- Ag1 Rb1 S1 Se2 Zr1 [P2_1/m, No. 11]: r2SCAN+rVV10 field gradient Vzz (Zr) -4.43 ×10²¹ V/m², field gradient's asymmetry (Zr) 0.65, quadrupole coupling size (Zr) 18.9 MHz, highest NQR line (Zr) 5.29 MHz, field gradient Vzz (S) -1.90 ×10²¹ V/m², field gradient's asymmetry (S) 0.54
- Cs1 Fr2 H3 [I4/mmm, No. 139]: DFT-PBEsol lowest optical phonon at the zone centre (negative if imaginary) 23.26 cm⁻¹, mean electronic relative permittivity 3.639, long-wavelength refractive index (mean over directions) 1.908, birefringence (extraordinary less ordinary index) -0.004
- CaYAgSe3 [Cmcm]: DFT (r2SCAN) energy above hull 61 meV/atom, cohesive energy 4.45 eV/atom, density 5.33 g/cm³
- GaSiTe3 [P-31m], holes: r2SCAN+SOC (remark: The undoped crystal's own electrons and holes change the coefficient by 10 μV/K or more up to 10¹⁸ per cm³ at 300 K, up to 10¹⁹ at 600 K and up to 10²⁰ at 900 K, and the second set's often at heavier doping and lower temperature too. Those values, of which some even have their sign reversed, hang on the gap, and on giving electrons and holes the same relaxation time. r2SCAN usually makes a gap too narrow. HSE06 gives these bands a gap of 0.42 eV) Seebeck coefficient at 300 K (doping 1e+18 per cm³) 241 μV/K, Seebeck coefficient at 300 K (doping 1e+19 per cm³) 195 μV/K, Seebeck coefficient at 300 K (doping 1e+20 per cm³) 94 μV/K, Seebeck coefficient at 300 K (doping 1e+21 per cm³) 71 μV/K